Simulation summary

Within r2SCAN, TaRuGe (space group P-6m2) is found to have an energy above the hull (EAH) of 84 meV per atom, an E_coh per atom of 6.41 eV per atom, a density of states at the Fermi level of 0.46 per eV per atom, a bare linear specific-heat coefficient γb of 3.21 mJ/(mol K²), a density of 12.87 g/cm3 and a ΔEf with SOC of -0.362 eV per atom.
Within r2SCAN, trigonal Ca2 Ni4 Si1 Sn1 (space group P3̄m1, trigonal) is found to have an energy above the hull (EAH) of 124 meV per atom, an E_coh per atom of 4.22 eV per atom, a density of states at the Fermi level of 0.53 per eV per atom, a bare linear specific-heat coefficient γb of 10.08 mJ/(mol K²), a density of 5.24 g/cm3 and a ΔEf with SOC of -0.382 eV per atom.
tetragonal Au1 Ga1 Mn2 (space group P4/mmm, tetragonal) was studied in r2SCAN, where its energy above the hull (EAH) equals 25 meV per atom, its E_coh per atom equals 3.45 eV per atom, its density of states at the Fermi level equals 0.36 per eV per atom, its bare linear specific-heat coefficient γb equals 3.44 mJ/(mol K²), its density equals 10.09 g/cm3 and its ΔEf with SOC equals -0.286 eV per atom.
tetragonal Ca2 Pd5 Sc1 Zn2 (space group P4/mbm, tetragonal) was studied in r2SCAN, where its energy above the hull (EAH) equals 64 meV per atom, its E_coh per atom equals 3.87 eV per atom, its density of states at the Fermi level equals 0.36 per eV per atom, its bare linear specific-heat coefficient γb equals 8.4 mJ/(mol K²) and its density equals 7.28 g/cm3.
Within r2SCAN, rhombohedral Al3 Cu1 Ti2 (space group R3̄m, rhombohedral) is found to have an energy above the hull (EAH) of 0.0 meV per atom, an E_coh per atom of 4.45 eV per atom, a density of states at the Fermi level of 0.40 per eV per atom, a bare linear specific-heat coefficient γb of 5.70 mJ/(mol K²) and a density of 4.40 g/cm3.
orthorhombic Nb1 Ni1 Te5 (space group Cmcm, orthorhombic) was studied in r2SCAN+rVV10, where its energy above the hull (EAH) equals 0.0 meV per atom, its E_coh per atom equals 3.83 eV per atom, its density of states at the Fermi level equals 0.27 per eV per atom, its bare linear specific-heat coefficient γb equals 4.48 mJ/(mol K²), its density equals 7.04 g/cm3 and its ΔEf with SOC equals -0.375 eV per atom.
tetragonal Co2 N1 Ni1 Pt1 (space group P4/mmm, tetragonal) was studied in r2SCAN, where its energy above the hull (EAH) equals 75 meV per atom, its E_coh per atom equals 4.94 eV per atom, its density of states at the Fermi level equals 0.83 per eV per atom, its bare linear specific-heat coefficient γb equals 9.75 mJ/(mol K²), its density equals 11.73 g/cm3 and its ΔEf with SOC equals -0.010 eV per atom.
tetragonal B1 Mg1 Pd2 Rh1 (space group P4/mmm, tetragonal) was studied in r2SCAN, where its energy above the hull (EAH) equals 68 meV per atom, its E_coh per atom equals 4.81 eV per atom, its density of states at the Fermi level equals 0.04 per eV per atom, its bare linear specific-heat coefficient γb equals 0.55 mJ/(mol K²) and its density equals 8.34 g/cm3.
monoclinic As1 La4 S1 Se2 (space group P2/m, monoclinic) was studied in r2SCAN+rVV10, where its energy above the hull (EAH) equals 7 meV per atom, its E_coh per atom equals 5.79 eV per atom, its density of states at the Fermi level equals 0.44 per eV per atom, its bare linear specific-heat coefficient γb equals 8.40 mJ/(mol K²) and its density equals 6.14 g/cm3.
rhombohedral Ge1 Pd3 Sr2 (space group R3̄m, rhombohedral) was studied in r2SCAN, where its energy above the hull (EAH) equals 38 meV per atom, its E_coh per atom equals 3.99 eV per atom, its density of states at the Fermi level equals 0.43 per eV per atom, its bare linear specific-heat coefficient γb equals 6.00 mJ/(mol K²) and its density equals 7.71 g/cm3.
Within r2SCAN, monoclinic Pt4 Si3 Zn1 (space group Pm, monoclinic) is found to have an energy above the hull (EAH) of 0.0 meV per atom, an E_coh per atom of 5.48 eV per atom, a density of states at the Fermi level of 0.21 per eV per atom, a bare linear specific-heat coefficient γb of 3.92 mJ/(mol K²), a density of 12.8 g/cm3 and a ΔEf with SOC of -0.679 eV per atom.
Within r2SCAN, cubic Co8 Ir1 S8 (space group Fm3̄m, cubic) is found to have an energy above the hull (EAH) of 29 meV per atom, an E_coh per atom of 4.49 eV per atom, a density of states at the Fermi level of 0.28 per eV per atom, a bare linear specific-heat coefficient γb of 11.2 mJ/(mol K²), a density of 6.46 g/cm3 and a ΔEf with SOC of -0.450 eV per atom.
Within r2SCAN, tetragonal Al1 Sr8 (space group I4/mmm, tetragonal) is found to have an energy above the hull (EAH) of 105 meV per atom, an E_coh per atom of 1.95 eV per atom, a density of states at the Fermi level of 0.80 per eV per atom, a bare linear specific-heat coefficient γb of 17.01 mJ/(mol K²) and a density of 2.80 g/cm3.
Within r2SCAN, vasilite (Pd₁₆S₇) is found to have an energy above the hull (EAH) of 0.0 meV per atom, an E_coh per atom of 4.07 eV per atom, a density of states at the Fermi level of 0.68 per eV per atom, a bare linear specific-heat coefficient γb of 36.6 mJ/(mol K²) and a density of 8.82 g/cm3.
hexagonal Al3 Ge2 Y3 Zn1 (space group P6̄2m, hexagonal) was studied in r2SCAN, where its energy above the hull (EAH) equals 7 meV per atom, its E_coh per atom equals 4.28 eV per atom, its density of states at the Fermi level equals 0.34 per eV per atom, its bare linear specific-heat coefficient γb equals 7.29 mJ/(mol K²) and its density equals 5.16 g/cm3.
orthorhombic Ag10 Ba1 Ca1 (space group Pmmm, orthorhombic) was studied in r2SCAN, where its energy above the hull (EAH) equals 2 meV per atom, its E_coh per atom equals 2.90 eV per atom, its density of states at the Fermi level equals 0.36 per eV per atom, its bare linear specific-heat coefficient γb equals 10.2 mJ/(mol K²) and its density equals 8.01 g/cm3.